DFT results

At the G0W0 with the Bethe-Salpeter equation (from r²SCAN) level, quartz-type boron phosphate (P3<sub>1</sub>21, no. 152) shows a lowest G₀W₀-BSE excitation energy at Q = 0 of 10.35 eV and a calculated binding energy of the exciton associated with the optical gap of 1.03 eV.